Crystal, Symmetry, Method, Density of states N(E) averaged over approximately EF ± 0.2 eV [states/eV per atom], Average Fermi velocity [10⁵ m/s]
Ga₂Y, #191, vdW-DF-C09, 0.438, 6.138